DFT results

Calculations on the lanthanum yttrium copper germanide LaYCu2Ge2 (P-3m1) with r2SCAN yield a density of 6.75 g/cm³, an energy above competing phases of -6 meV/atom, a cohesive energy of 4.69 eV/atom and a states at Fermi level of 0.25 per eV per atom.

Calculations on wurtzite AlN (P63mc) with HSE06 yield a calculated band gap of 5.49 eV. As measured, it has a band gap of 6.2 eV (2H, 300 K).

With r2SCAN, we obtain for the yttrium nickel aluminum silicide Y2NiAl4Si2 (I4/mmm) a volume of 17.9 Å³ per atom.

With r2SCAN, we obtain for TlAsF6 (R-3) a density of 5.39 g/cm³, an energy above competing phases of -176 meV/atom and a cohesive energy of 3.61 eV/atom.

With r2SCAN, we obtain for the potassium platinum oxide K2Pt3O4 (R-3m) a static dielectric constant of 11.7.

With LDA, we obtain for the sodium lithium phosphide NaLi2P (Fm-3m) a lowest optical phonon at the zone centre (negative if imaginary) of 195.9 cm⁻¹.

Calculations on the lanthanum bismuth aluminum oxide LaBiAl2O6 (P4/mmm) with LDA yield a calculated band gap of 3.05 eV.

With PBEsol, we obtain for the Li-Ca compound LiCa (P4/mmm) a density of states within about 0.4 eV of the Fermi level of 0.932 states/eV per atom and a highest zone-centre vibration of the computed cell of 266.7 cm⁻¹.

Calculations on the tantalum niobium gallium carbide Ta3NbGa2C2 (P3m1) with r2SCAN yield an energy above competing phases of 6 meV/atom.

Calculations on a (10-17)-oriented surface of α-LiAlO2 with r2SCAN+rVV10 yield a surface energy of 1.44 J/m².

With PBEsol, we obtain for MgAl2O4 spinel (Fd-3m) an electron effective mass of 0.37 electron masses.

With r2SCANh, we obtain for Ga2AlBN4 (P-42m) (+1.5% equibiaxial strain in (001)) a calculated band gap of 4.07 eV.

Calculations on tetragonal BaTiO3 with HSE06 yield a calculated band gap of 3.27 eV. Experiment gives it a band gap of 3.05 eV (ceramic, 298 K).

Calculations on CaMn4Sn2 (P42/mnm) with r2SCAN yield a formation energy of -0.23 eV per atom.

Calculations on LuAgSe2 (R3m) with r2SCAN with spin-orbit coupling yield an overall share of the conduction edge's spins on one axis in r2SCAN of 48 % and a valley splitting of the valence edge in r2SCAN of 0.000 meV.

With r2SCAN, we obtain for Ba2InTaO6 (Fm-3m) an energy given off on taking up CO2 of 1.43 eV per molecule and a mass that the first step takes up as CO2 of 9.9 %.